Within DFT-r2SCAN, Y3O4Cl (Cmcm) is found to have a phonon cutoff frequency of 660 cm^-1, a highest zone-centre LO frequency of 647 cm^-1, a phonon band center of 298 cm^-1, a TD derived from the average phonon frequency of 571 K, a width of the largest phonon bandgap of 0 cm^-1 and a zero-point energy of 55.3 meV/atom.
I-42d MgGeP2(110) on I-42d MgSiAs2(110) was studied in r²SCAN+rVV10 (remark: not checked against measurements), where its valence band offset of MgGeP2 with respect to MgSiAs2 equals -0.31 eV and its conduction band offset of MgGeP2 with respect to MgSiAs2 equals -0.07 eV.